At the r²SCAN+rVV10 level, NbCoSe2 in P-4m2 (+3.6% biaxial strain in the (001) plane, other dimensions held) shows a magnetic moment of 0.14 μB per atom.

According to r²SCAN, monoclinic Sr2Pd2Pt in C2/c has a states at Fermi level with spin-orbit coupling of 0.31 per eV per atom.

At the r²SCAN level, the (210) surface of TaWB2 in P21/m shows an adsorption energy of whole NH3 in r2SCAN of -1.48 eV.

According to r²SCAN, orthorhombic LuNiGe2 in Immm has a mean interband ε2 from 800 to 2500 nm of 26.

At the HSE06+SOC level, holes in β-PtO2 in Pnnm shows a highest power factor over relaxation time (300 K) of 30 ×10¹⁰ W/(m K² s), a highest power factor over relaxation time (600 K) of 53 ×10¹⁰ W/(m K² s) and a highest power factor over relaxation time (900 K) of 63 ×10¹⁰ W/(m K² s).

At the r²SCAN level, cubic potassium metaantimonate in Fd-3m shows a mean phonon frequency (K) of 148 cm-1, a mean phonon frequency (Sb) of 242 cm-1 and a mean phonon frequency (O) of 449 cm-1.

According to HSE, the lanthanum-silicon pair (La_Hf–Si_Hf) in ordered Hf0.5Zr0.5O2 in Pc (ordered mixed crystal) (remark: the host may rearrange around La_Hf–Si_Hf(+1); the host may rearrange around La_Hf–Si_Hf(+2)) has a transition level above valence band (+2/+1) of 0.44 eV and a transition level below conduction band (+2/+1) of 5.14 eV.

At the HSE06+SOC level, monoclinic ordered CdSnAs1.5P0.5 in C2 shows a undoped conductivity over relaxation time (best conducting, 300 K) of 5.3e-05 ×10¹⁸ per Ω m s, a undoped conductivity over relaxation time (best conducting, 600 K) of 0.021 ×10¹⁸ per Ω m s, a undoped conductivity over relaxation time (best conducting, 900 K) of 0.20 ×10¹⁸ per Ω m s, a undoped conductivity over relaxation time (second, 300 K) of 4.3e-05 ×10¹⁸ per Ω m s, a undoped conductivity over relaxation time (second, 600 K) of 0.018 ×10¹⁸ per Ω m s and a undoped conductivity over relaxation time (second, 900 K) of 0.18 ×10¹⁸ per Ω m s.